Simulation summary

Task: estimate the r2SCAN+U result for La3Fe2O10 (space group C2/m).
Answer: C<sub>v</sub>(50 K) 57 J/(mol K), C<sub>v</sub>(100 K) 130 J/(mol K), C<sub>v</sub>(200 K) 243 J/(mol K), C<sub>v</sub>(298 K) 300 J/(mol K), C<sub>v</sub>(600 K) 352 J/(mol K) and C<sub>v</sub>(1000 K) 366 J/(mol K)

Task: estimate the r2SCAN+U result for triclinic K2UCl6 (space group No. 2).
Answer: C<sub>v</sub>(50 K) 105.3 J/(mol K), C<sub>v</sub>(100 K) 167.4 J/(mol K), C<sub>v</sub>(200 K) 205.2 J/(mol K), C<sub>v</sub>(298 K) 215.1 J/(mol K), C<sub>v</sub>(600 K) 222.3 J/(mol K) and C<sub>v</sub>(1000 K) 223.2 J/(mol K)

Q: What does r2SCAN+rVV10 give for orthorhombic Rb<sub>2</sub>CuTaSe<sub>4</sub> (space group Fddd)?
A: The C<sub>v</sub>(50 K) is 99.2 J/(mol K), the C<sub>v</sub>(100 K) is 151.2 J/(mol K), the C<sub>v</sub>(200 K) is 183.2 J/(mol K), the C<sub>v</sub>(298 K) is 191.2 J/(mol K), the C<sub>v</sub>(600 K) is 197.6 J/(mol K) and the C<sub>v</sub>(1000 K) is 198.4 J/(mol K).

Task: estimate the r2SCAN+U result for monoclinic V<sub>2</sub>O<sub>4</sub>F (space group Cc).
Answer: C<sub>v</sub>(50 K) 21.0 J/(mol K), C<sub>v</sub>(100 K) 56.7 J/(mol K), C<sub>v</sub>(200 K) 103.6 J/(mol K), C<sub>v</sub>(298 K) 128.1 J/(mol K), C<sub>v</sub>(600 K) 158.2 J/(mol K) and C<sub>v</sub>(1000 K) 168.0 J/(mol K)

Q: What does r²SCAN give for Lu2(SO4)3 (space group R-3c)?
A: The C<sub>v</sub>(50 K) is 80 J/(mol K), the C<sub>v</sub>(100 K) is 146 J/(mol K), the C<sub>v</sub>(200 K) is 223 J/(mol K), the C<sub>v</sub>(298 K) is 275 J/(mol K), the C<sub>v</sub>(600 K) is 360 J/(mol K) and the C<sub>v</sub>(1000 K) is 398 J/(mol K).

Q: What does r²SCAN give for rhombohedral Sr<sub>3</sub>CaIrO<sub>6</sub> (space group R-3c)?
A: The C<sub>v</sub>(50 K) is 41 J/(mol K), the C<sub>v</sub>(100 K) is 109 J/(mol K), the C<sub>v</sub>(200 K) is 192 J/(mol K), the C<sub>v</sub>(298 K) is 230 J/(mol K), the C<sub>v</sub>(600 K) is 262 J/(mol K) and the C<sub>v</sub>(1000 K) is 270 J/(mol K).

Q: What does r2SCAN+rVV10 give for Ba3NbAs3O (space group Pnma)?
A: The C<sub>v</sub>(50 K) is 84.0 J/(mol K), the C<sub>v</sub>(100 K) is 137.6 J/(mol K), the C<sub>v</sub>(200 K) is 173.6 J/(mol K), the C<sub>v</sub>(298 K) is 185.6 J/(mol K), the C<sub>v</sub>(600 K) is 195.2 J/(mol K) and the C<sub>v</sub>(1000 K) is 198.4 J/(mol K).

Task: estimate the r²SCAN result for monoclinic La<sub>2</sub>MgTiO<sub>6</sub> (space group P2<sub>1</sub>/c).
Answer: C<sub>v</sub>(50 K) 31 J/(mol K), C<sub>v</sub>(100 K) 82 J/(mol K), C<sub>v</sub>(200 K) 159 J/(mol K), C<sub>v</sub>(298 K) 198 J/(mol K), C<sub>v</sub>(600 K) 234 J/(mol K) and C<sub>v</sub>(1000 K) 244 J/(mol K)